DFT results

LiReO2F4 [P-421m], electrons by HSE06 with spin–orbit coupling (remark: The electrons are so heavy that they may hop rather than move in bands, which the calculation assumes) → Seebeck coefficient S at T = 300 K and doping concentration 1e+18 cm⁻³ -830 uV/K, Seebeck coefficient S at T = 300 K and doping concentration 1e+19 cm⁻³ -631 uV/K, Seebeck coefficient S at T = 300 K and doping concentration 1e+20 cm⁻³ -433 uV/K, Seebeck coefficient S at T = 300 K and doping concentration 1e+21 cm⁻³ -233 uV/K
Ga2SrTe4 [Cccm, #66], p-type transport by HSE06 with spin–orbit coupling → Seebeck coefficient S at T = 300 K and doping concentration 1e+18 cm⁻³ 442 uV/K, Seebeck coefficient S at T = 300 K and doping concentration 1e+19 cm⁻³ 252 uV/K, Seebeck coefficient S at T = 300 K and doping concentration 1e+20 cm⁻³ 104 uV/K, Seebeck coefficient S at T = 300 K and doping concentration 1e+21 cm⁻³ 43 uV/K
HfO3Sn [R-3, #148], negative charge carriers (e⁻) by r2SCAN with spin–orbit coupling → Seebeck coefficient S at T = 300 K and doping concentration 1e+18 cm⁻³ -676 uV/K, Seebeck coefficient S at T = 300 K and doping concentration 1e+19 cm⁻³ -478 uV/K, Seebeck coefficient S at T = 300 K and doping concentration 1e+20 cm⁻³ -281 uV/K, Seebeck coefficient S at T = 300 K and doping concentration 1e+21 cm⁻³ -92 uV/K
BaGa2O3S [Imm2, #44], p-type transport by HSE06 with spin–orbit coupling (remark: The holes are so heavy that they may hop rather than move in bands, which the calculation assumes) → Seebeck coefficient S at T = 300 K and doping concentration 1e+18 cm⁻³ 739 uV/K, Seebeck coefficient S at T = 300 K and doping concentration 1e+19 cm⁻³ 541 uV/K, Seebeck coefficient S at T = 300 K and doping concentration 1e+20 cm⁻³ 342 uV/K, Seebeck coefficient S at T = 300 K and doping concentration 1e+21 cm⁻³ 138 uV/K
LaYO2 [R-3m], electrons by HSE06 with spin–orbit coupling → Seebeck coefficient S at T = 300 K and doping concentration 1e+18 cm⁻³ -19 uV/K, Seebeck coefficient S at T = 300 K and doping concentration 1e+19 cm⁻³ -21 uV/K, Seebeck coefficient S at T = 300 K and doping concentration 1e+20 cm⁻³ -40 uV/K, Seebeck coefficient S at T = 300 K and doping concentration 1e+21 cm⁻³ -39 uV/K
NdRbSe2 [R-3m, #166], negative charge carriers (e⁻) by r2SCAN with spin–orbit coupling → Seebeck coefficient S at T = 300 K and doping concentration 1e+18 cm⁻³ -532 uV/K, Seebeck coefficient S at T = 300 K and doping concentration 1e+19 cm⁻³ -335 uV/K, Seebeck coefficient S at T = 300 K and doping concentration 1e+20 cm⁻³ -154 uV/K, Seebeck coefficient S at T = 300 K and doping concentration 1e+21 cm⁻³ -43 uV/K
FO4VZr [C2/m, #12], p-type transport by HSE06 with spin–orbit coupling (remark: The holes are so heavy that they may hop rather than move in bands, which the calculation assumes) → Seebeck coefficient S at T = 300 K and doping concentration 1e+18 cm⁻³ 772 uV/K, Seebeck coefficient S at T = 300 K and doping concentration 1e+19 cm⁻³ 573 uV/K, Seebeck coefficient S at T = 300 K and doping concentration 1e+20 cm⁻³ 375 uV/K, Seebeck coefficient S at T = 300 K and doping concentration 1e+21 cm⁻³ 176 uV/K
GeS2Se2Sr2 [Ama2, #40], negative charge carriers (e⁻) by HSE06 with spin–orbit coupling → Seebeck coefficient S at T = 300 K and doping concentration 1e+18 cm⁻³ -408 uV/K, Seebeck coefficient S at T = 300 K and doping concentration 1e+19 cm⁻³ -217 uV/K, Seebeck coefficient S at T = 300 K and doping concentration 1e+20 cm⁻³ -72 uV/K
C2H6BaN8O4 [C2/c], electrons by HSE06 with spin–orbit coupling → Seebeck coefficient S at T = 300 K and doping concentration 1e+18 cm⁻³ -713 uV/K, Seebeck coefficient S at T = 300 K and doping concentration 1e+19 cm⁻³ -514 uV/K, Seebeck coefficient S at T = 300 K and doping concentration 1e+20 cm⁻³ -316 uV/K, Seebeck coefficient S at T = 300 K and doping concentration 1e+21 cm⁻³ -120 uV/K
AsBePSn [Cc, #9], negative charge carriers (e⁻) by HSE06 with spin–orbit coupling → Seebeck coefficient S at T = 300 K and doping concentration 1e+18 cm⁻³ -459 uV/K, Seebeck coefficient S at T = 300 K and doping concentration 1e+19 cm⁻³ -265 uV/K, Seebeck coefficient S at T = 300 K and doping concentration 1e+20 cm⁻³ -99 uV/K, Seebeck coefficient S at T = 300 K and doping concentration 1e+21 cm⁻³ -42 uV/K
K2PdSe2 [Immm, #71], p-type transport by HSE06 with spin–orbit coupling → Seebeck coefficient S at T = 300 K and doping concentration 1e+18 cm⁻³ 584 uV/K, Seebeck coefficient S at T = 300 K and doping concentration 1e+19 cm⁻³ 387 uV/K, Seebeck coefficient S at T = 300 K and doping concentration 1e+20 cm⁻³ 200 uV/K, Seebeck coefficient S at T = 300 K and doping concentration 1e+21 cm⁻³ 47 uV/K
KMgO9P3 [P-6c2, #188], p-type transport by HSE06 with spin–orbit coupling → Seebeck coefficient S at T = 300 K and doping concentration 1e+18 cm⁻³ 705 uV/K, Seebeck coefficient S at T = 300 K and doping concentration 1e+19 cm⁻³ 506 uV/K, Seebeck coefficient S at T = 300 K and doping concentration 1e+20 cm⁻³ 308 uV/K, Seebeck coefficient S at T = 300 K and doping concentration 1e+21 cm⁻³ 114 uV/K
BiInS4Zn [Imma, #74], negative charge carriers (e⁻) by r2SCAN with spin–orbit coupling (remark: The undoped crystal's own electrons and holes change the coefficient by 10 μV/K or more up to 10¹⁸ per cm³ at 900 K, and the second set's often at heavier doping and lower temperature too. Those values hang on the gap, and on giving electrons and holes the same relaxation time. r2SCAN usually makes a gap too narrow. HSE06 gives these bands a gap of 1.20 eV) → Seebeck coefficient S at T = 300 K and doping concentration 1e+18 cm⁻³ -317 uV/K, Seebeck coefficient S at T = 300 K and doping concentration 1e+19 cm⁻³ -137 uV/K, Seebeck coefficient S at T = 300 K and doping concentration 1e+20 cm⁻³ -43 uV/K
BaGe2S5 [Fd-3m], holes by HSE06 with spin–orbit coupling → Seebeck coefficient S at T = 300 K and doping concentration 1e+18 cm⁻³ 618 uV/K, Seebeck coefficient S at T = 300 K and doping concentration 1e+19 cm⁻³ 420 uV/K, Seebeck coefficient S at T = 300 K and doping concentration 1e+20 cm⁻³ 225 uV/K, Seebeck coefficient S at T = 300 K and doping concentration 1e+21 cm⁻³ 56 uV/K
PbFCl-type calcium hydride chloride [P4/nmm, #129], negative charge carriers (e⁻) by HSE06 with spin–orbit coupling → Seebeck coefficient S at T = 300 K and doping concentration 1e+18 cm⁻³ -437 uV/K, Seebeck coefficient S at T = 300 K and doping concentration 1e+19 cm⁻³ -244 uV/K, Seebeck coefficient S at T = 300 K and doping concentration 1e+20 cm⁻³ -86 uV/K, Seebeck coefficient S at T = 300 K and doping concentration 1e+21 cm⁻³ -26 uV/K
Ba3In2O11Zn5 [F-43m, #216], negative charge carriers (e⁻) by HSE06 with spin–orbit coupling → Seebeck coefficient S at T = 300 K and doping concentration 1e+18 cm⁻³ -335 uV/K, Seebeck coefficient S at T = 300 K and doping concentration 1e+19 cm⁻³ -153 uV/K, Seebeck coefficient S at T = 300 K and doping concentration 1e+20 cm⁻³ -42 uV/K
Ca2O10Si2SnTi [P-1, #2], negative charge carriers (e⁻) by r2SCAN with spin–orbit coupling (remark: The electrons are so heavy that they may hop rather than move in bands, which the calculation assumes) → Seebeck coefficient S at T = 300 K and doping concentration 1e+18 cm⁻³ -756 uV/K, Seebeck coefficient S at T = 300 K and doping concentration 1e+19 cm⁻³ -558 uV/K, Seebeck coefficient S at T = 300 K and doping concentration 1e+20 cm⁻³ -359 uV/K, Seebeck coefficient S at T = 300 K and doping concentration 1e+21 cm⁻³ -152 uV/K
Ag2O5Si2 [Pbcn, #60], p-type transport by r2SCAN with spin–orbit coupling → Seebeck coefficient S at T = 300 K and doping concentration 1e+18 cm⁻³ 708 uV/K, Seebeck coefficient S at T = 300 K and doping concentration 1e+19 cm⁻³ 510 uV/K, Seebeck coefficient S at T = 300 K and doping concentration 1e+20 cm⁻³ 315 uV/K, Seebeck coefficient S at T = 300 K and doping concentration 1e+21 cm⁻³ 139 uV/K
AgScSe2 [P-3m1, #164], p-type transport by r2SCAN with spin–orbit coupling (remark: The undoped crystal's own electrons and holes change the coefficient by 10 μV/K or more up to 10¹⁸ per cm³ at 900 K, and the second set's often at heavier doping and lower temperature too. Those values hang on the gap, and on giving electrons and holes the same relaxation time. r2SCAN usually makes a gap too narrow. HSE06 gives these bands a gap of 1.38 eV) → Seebeck coefficient S at T = 300 K and doping concentration 1e+18 cm⁻³ 351 uV/K, Seebeck coefficient S at T = 300 K and doping concentration 1e+19 cm⁻³ 169 uV/K, Seebeck coefficient S at T = 300 K and doping concentration 1e+20 cm⁻³ 71 uV/K, Seebeck coefficient S at T = 300 K and doping concentration 1e+21 cm⁻³ 74 uV/K
CaSiSr [Pnma, #62], negative charge carriers (e⁻) by r2SCAN with spin–orbit coupling (remark: The undoped crystal's own electrons and holes change the coefficient by 10 μV/K or more up to 10¹⁹ per cm³ at 900 K, and the second set's often at heavier doping and lower temperature too. Those values hang on the gap, and on giving electrons and holes the same relaxation time. r2SCAN usually makes a gap too narrow) → Seebeck coefficient S at T = 300 K and doping concentration 1e+18 cm⁻³ -365 uV/K, Seebeck coefficient S at T = 300 K and doping concentration 1e+19 cm⁻³ -178 uV/K, Seebeck coefficient S at T = 300 K and doping concentration 1e+20 cm⁻³ -53 uV/K, Seebeck coefficient S at T = 300 K and doping concentration 1e+21 cm⁻³ -43 uV/K
HgSSn [Cmcm, #63], p-type transport by r2SCAN with spin–orbit coupling (remark: The undoped crystal's own electrons and holes change the coefficient by 10 μV/K or more up to 10²⁰ per cm³ at 300 K, up to 10²⁰ at 600 K and up to 10²⁰ at 900 K, and the second set's often at heavier doping and lower temperature too. Those values, of which some even have their sign reversed, hang on the overlap, and on giving electrons and holes the same relaxation time. r2SCAN can close a real gap. HSE06 gives these bands no gap) → Seebeck coefficient S at T = 300 K and doping concentration 1e+18 cm⁻³ -15 uV/K, Seebeck coefficient S at T = 300 K and doping concentration 1e+19 cm⁻³ -14 uV/K, Seebeck coefficient S at T = 300 K and doping concentration 1e+20 cm⁻³ -4 uV/K, Seebeck coefficient S at T = 300 K and doping concentration 1e+21 cm⁻³ 16 uV/K
RhSiTa [Pnma, #62], p-type transport by HSE06 with spin–orbit coupling → Seebeck coefficient S at T = 300 K and doping concentration 1e+18 cm⁻³ 9 uV/K, Seebeck coefficient S at T = 300 K and doping concentration 1e+19 cm⁻³ 9 uV/K, Seebeck coefficient S at T = 300 K and doping concentration 1e+20 cm⁻³ 10 uV/K, Seebeck coefficient S at T = 300 K and doping concentration 1e+21 cm⁻³ 8 uV/K
BiO6TeY [P-31c, #163], negative charge carriers (e⁻) by HSE06 with spin–orbit coupling → Seebeck coefficient S at T = 300 K and doping concentration 1e+18 cm⁻³ -448 uV/K, Seebeck coefficient S at T = 300 K and doping concentration 1e+19 cm⁻³ -259 uV/K, Seebeck coefficient S at T = 300 K and doping concentration 1e+20 cm⁻³ -138 uV/K, Seebeck coefficient S at T = 300 K and doping concentration 1e+21 cm⁻³ -70 uV/K
β-potassium silanide, negative charge carriers (e⁻) by r2SCAN with spin–orbit coupling → Seebeck coefficient S at T = 300 K and doping concentration 1e+18 cm⁻³ -460 uV/K, Seebeck coefficient S at T = 300 K and doping concentration 1e+19 cm⁻³ -267 uV/K, Seebeck coefficient S at T = 300 K and doping concentration 1e+20 cm⁻³ -121 uV/K, Seebeck coefficient S at T = 300 K and doping concentration 1e+21 cm⁻³ -87 uV/K
F4PbPd [I4/mcm, #140], p-type transport by HSE06 with spin–orbit coupling → Seebeck coefficient S at T = 300 K and doping concentration 1e+18 cm⁻³ 521 uV/K, Seebeck coefficient S at T = 300 K and doping concentration 1e+19 cm⁻³ 326 uV/K, Seebeck coefficient S at T = 300 K and doping concentration 1e+20 cm⁻³ 147 uV/K
As4Ca3Ga2 [Pnnm, #58], negative charge carriers (e⁻) by r2SCAN with spin–orbit coupling (remark: The undoped crystal's own electrons and holes change the coefficient by 10 μV/K or more up to 10¹⁹ per cm³ at 900 K, and the second set's often at heavier doping and lower temperature too. Those values hang on the gap, and on giving electrons and holes the same relaxation time. r2SCAN usually makes a gap too narrow. HSE06 gives these bands a gap of 0.77 eV) → Seebeck coefficient S at T = 300 K and doping concentration 1e+18 cm⁻³ -280 uV/K, Seebeck coefficient S at T = 300 K and doping concentration 1e+19 cm⁻³ -174 uV/K, Seebeck coefficient S at T = 300 K and doping concentration 1e+20 cm⁻³ -118 uV/K, Seebeck coefficient S at T = 300 K and doping concentration 1e+21 cm⁻³ -16 uV/K
SrGa4O7 [C2/c], holes by r2SCAN with spin–orbit coupling → Seebeck coefficient S at T = 300 K and doping concentration 1e+18 cm⁻³ 693 uV/K, Seebeck coefficient S at T = 300 K and doping concentration 1e+19 cm⁻³ 494 uV/K, Seebeck coefficient S at T = 300 K and doping concentration 1e+20 cm⁻³ 295 uV/K, Seebeck coefficient S at T = 300 K and doping concentration 1e+21 cm⁻³ 83 uV/K
As2BaO11Ta2 [R-3m, #166], p-type transport by HSE06 with spin–orbit coupling → Seebeck coefficient S at T = 300 K and doping concentration 1e+18 cm⁻³ 742 uV/K, Seebeck coefficient S at T = 300 K and doping concentration 1e+19 cm⁻³ 543 uV/K, Seebeck coefficient S at T = 300 K and doping concentration 1e+20 cm⁻³ 345 uV/K, Seebeck coefficient S at T = 300 K and doping concentration 1e+21 cm⁻³ 149 uV/K
tetragonal zircon bismuth vanadate [I4_1/amd, #141], negative charge carriers (e⁻) by r2SCAN with spin–orbit coupling → Seebeck coefficient S at T = 300 K and doping concentration 1e+18 cm⁻³ -684 uV/K, Seebeck coefficient S at T = 300 K and doping concentration 1e+19 cm⁻³ -486 uV/K, Seebeck coefficient S at T = 300 K and doping concentration 1e+20 cm⁻³ -290 uV/K, Seebeck coefficient S at T = 300 K and doping concentration 1e+21 cm⁻³ -109 uV/K
johachidolite AlB3CaO7, p-type transport by HSE06 with spin–orbit coupling → Seebeck coefficient S at T = 300 K and doping concentration 1e+18 cm⁻³ 753 uV/K, Seebeck coefficient S at T = 300 K and doping concentration 1e+19 cm⁻³ 554 uV/K, Seebeck coefficient S at T = 300 K and doping concentration 1e+20 cm⁻³ 356 uV/K, Seebeck coefficient S at T = 300 K and doping concentration 1e+21 cm⁻³ 158 uV/K
ordered In0.125Al0.875N [Cm, #8], p-type transport by r2SCAN with spin–orbit coupling → Seebeck coefficient S at T = 300 K and doping concentration 1e+18 cm⁻³ 676 uV/K, Seebeck coefficient S at T = 300 K and doping concentration 1e+19 cm⁻³ 479 uV/K, Seebeck coefficient S at T = 300 K and doping concentration 1e+20 cm⁻³ 289 uV/K, Seebeck coefficient S at T = 300 K and doping concentration 1e+21 cm⁻³ 137 uV/K
BiRuTe [P2_1/c, #14], negative charge carriers (e⁻) by HSE06 with spin–orbit coupling → Seebeck coefficient S at T = 300 K and doping concentration 1e+18 cm⁻³ -489 uV/K, Seebeck coefficient S at T = 300 K and doping concentration 1e+19 cm⁻³ -293 uV/K, Seebeck coefficient S at T = 300 K and doping concentration 1e+20 cm⁻³ -130 uV/K, Seebeck coefficient S at T = 300 K and doping concentration 1e+21 cm⁻³ -82 uV/K